r²SCAN+rVV10 predicts that a Sb(01-12) contact to 1L PbI2 has a rigid work of separation of 0.226 J/m^2, an interlayer spacing at the contact of 3.611 Å, a work function Φ of the contact of 4.184 eV and a shift of the vacuum level caused by the 2D overlayer of -0.059 eV.